Al3P2As (P3m1), +2.25% biaxial strain in the (0001) plane, other dimensions held by r2SCAN → strain energy per atom 13.70 meV per atom, average in-plane stress (tensile positive) 4.385 GPa
LiCa2PSe (P4/mmm), -4.5% biaxial strain in the (001) plane, other dimensions held by PBEsol → strain energy per atom 47.80 meV per atom, average in-plane stress (tensile positive) -7.425 GPa
tetragonal MgSc4Al5 (P4/mmm, tetragonal), biaxially strained by +1.5% in the (001) plane by PET-MAD-S 1.6 (machine-learned potential) → strain energy per atom 1.049 meV per atom, average in-plane stress (tensile positive) 0.443 GPa
orthorhombic ordered Si0.5Ge0.25Sn0.25 (Fmm2, orthorhombic), +1.5% [001] uniaxial strain by r2SCAN → strain energy per atom 1.592 meV per atom, uniaxial stress (tension positive) 1.389 GPa